| Compound | Space group | Theory | Conventional cell volume (Z = 2) [Å³] |
|---|---|---|---|
| ScBrI2 | P21/m | r2SCAN | 332.1 |